Simulation summary

Within MACE-MPA-0 (machine-learned potential), monoclinic GaAl2Li3O6 (C2/m) is found to have a unit cell volume (Z = 2) of 194.4 Å³.
Within r²SCAN, orthorhombic TaInBa4O8 (Cmmm) is found to have a unit cell volume (Z = 2) of 464.2 Å³.
cubic lithium pertechnetate (F-43m) was studied in HSEsol, where its unit cell volume (Z = 4) equals 582.2 Å³ and its volume per atom equals 24.26 Å³.
Within r2SCAN+U, orthorhombic KVH2P2O6 (Cmc21) is found to have a unit cell volume of 603.4 Å³ and a number of atoms in the cell of 48.
Within r²SCAN, monoclinic ErTb2Li3Se6 (C2/m) is found to have a unit cell volume (24 atoms) of 554.6 Å³.
Within r2SCAN+rVV10, orthorhombic Pu2SeS2 (Immm) is found to have a unit cell volume of 297.4 Å³ and a number of formula units Z of 2.
cubic lead zirconate (Pm-3m) was studied in r²SCAN, where its unit cell volume equals 71.62 Å³ and its number of atoms in the cell equals 5.
Within r²SCAN, orthorhombic alumina (Pnnm) is found to have a unit cell volume (10 atoms) of 133.3 Å³.